First-principles data

Task: estimate the DFT-r2SCAN result for SrCuTeO6 (P312, No. 149).
Answer: unit cell volume (9 atoms) 122.0 Å³

Task: estimate the r2SCAN+D3(BJ) result for Nb8V2Mo (C2/m, No. 12).
Answer: cell volume (22 atoms) 366.2 Å³ and volume per atom 16.65 Å³

Q: What does MACE-MPA-0 (machine-learned potential) give for Pb2HgSn3Se6 (C2/m, No. 12)?
A: The cell volume V (Z = 2) is 688.5 Å³ and the volume per atom is 28.69 Å³.

Q: What does DFT-HSE06 give for Sc8Si (I4/mmm)?
A: The cell volume V is 415.0 Å³, the number of atoms in the cell is 18 and the volume per atom is 23.06 Å³.

Task: estimate the DFT-r2SCAN result for HfTaC2 (Cm, No. 8).
Answer: unit cell volume 281.1 Å³, number of formula units Z 6 and volume per atom 11.71 Å³

Q: What does DFT-PBEsol give for Cu3Ag3Sn2 (Pm, No. 6)?
A: The unit-cell volume is 138.3 Å³ and the number of atoms in the cell is 8.

Q: What does DFT-r2SCAN give for ScCuSi (P-62m, No. 189)?
A: The unit cell volume (9 atoms) is 138.8 Å³ and the volume per atom is 15.42 Å³.

Q: What does PBE+D4 give for rhombohedral diantimony triselenide (R-3m, No. 166)?
A: The unit cell volume (hexagonal axes) is 393.0 Å³ and the number of atoms in the cell is 15.